Calculated properties

trigonal GaAl2PSb2 [No. 156], with the lattice vectors of GaAl2PAs2 / PBEsol / density of states within about 0.2 eV of the Fermi level 0.075 states/eV per atom
MoAlN2 [P3m1] / TPSS / density of states within about 0.2 eV of the Fermi level 0.756 states/eV per atom / mean Fermi velocity 2.296 10⁵ m/s